- Eu2CdTl in Fm-3m: r2SCAN meta-GGA energy above the convex hull 0.0 meV per atom, cohesive energy 2.36 eV/atom, N(E_F) 0.73 per eV per atom, Sommerfeld constant without mass enhancement 6.84 mJ/(mol K²), ρ_calc 8.48 g cm⁻³, E_form (SOC) -0.508 eV/atom